{"formula": "La3YAu4Pb4", "sg": "C2/m", "xc": "DFT-HSE06", "unit cell volume (24 atoms) [Å³]": 643.4}
{"formula": "molybdenum trioxide", "sg": "P2_1/c", "xc": "r2SCAN+U+rVV10", "unit cell volume [Å³]": 201.8, "number of atoms in the cell": 16}
{"formula": "AgZnTe2", "sg": "I-42d", "xc": "r2SCAN+rVV10", "unit cell volume (Z = 4) [Å³]": 466.9}
{"formula": "Cu2Ag7", "sg": "P-31m", "xc": "EAM (force field)", "unit cell volume (9 atoms) [Å³]": 145.4, "volume per atom [Å³]": 16.16}
{"formula": "KBC", "sg": "P-6m2", "xc": "PBEsol+D3(BJ)", "unit cell volume [Å³]": 33.19, "number of formula units Z": 1}
{"formula": "Li2MnHfO4", "sg": "I-4m2", "xc": "r2SCAN+U", "unit cell volume [Å³]": 166.6, "number of atoms in the cell": 16}
{"formula": "Ni3BiN", "sg": "I-4m2", "xc": "r2SCAN+rVV10", "unit cell volume [Å³]": 308.8, "number of formula units Z": 4}
{"formula": "Sn3Si", "sg": "I-42d", "xc": "SevenNet-0 (machine-learned potential)", "unit cell volume [Å³]": 413.7, "number of atoms in the cell": 16, "volume per atom [Å³]": 25.85}
{"formula": "CuRhVS4", "sg": "Imma", "xc": "DFT-r2SCAN", "unit cell volume [Å³]": 472.1, "number of atoms in the cell": 28}
{"formula": "barium pyrovanadate", "sg": "C2/m", "xc": "r2SCAN+rVV10", "unit cell volume [Å³]": 392.9, "number of atoms in the cell": 22}
{"formula": "ScBi2SbSe6", "sg": "R3m", "xc": "PET-OMAD-S+D3(BJ) (machine-learned potential)", "unit cell volume (hexagonal axes, Z = 3) [Å³]": 750.3, "volume per atom [Å³]": 25.01}
{"formula": "HfPdIn", "sg": "Cmcm", "xc": "DFT-PBEsol", "unit cell volume [Å³]": 223.2, "number of formula units Z": 4}
{"formula": "Hg2WTe2O8", "sg": "P-1", "xc": "DFT-HSE06", "unit cell volume [Å³]": 532.7, "number of atoms in the cell": 26}
{"formula": "Zr3HfCN3", "sg": "P4/mmm", "xc": "PET-OMat-S (machine-learned potential)", "unit cell volume [Å³]": 97.88, "number of atoms in the cell": 8}
{"formula": "Cu", "sg": "Fm-3m", "xc": "DFT-r2SCAN", "unit cell volume (4 atoms) [Å³]": 46.27}
{"formula": "Ir3Co4Ru", "sg": "Cm", "xc": "PET-OMat-S (machine-learned potential)", "unit cell volume (Z = 2) [Å³]": 200.8}